Simulation summary

In₅N₂As₂Sb [Cm], neutral nitrogen vacancy (site 1 of 2), 30-atom simulation cell; DFT-HSE06; electronic DOS in a window of about ±0.4 eV centered on the Fermi energy 0.199 states/eV per atom
YCu8Ag3 [R3m]; DFT-r2SCAN; plasma energy 3.82 eV; Fermi-surface rms average of v_F 4.65 ×10⁵ m/s; electrical resistivity times electron MFP 18.7 ×10⁻¹⁶ Ω m²; minimum unscreened plasma frequency 3.63 eV; largest principal plasma frequency 4.17 eV; best-axis ρλ 18.5 ×10⁻¹⁶ Ω m²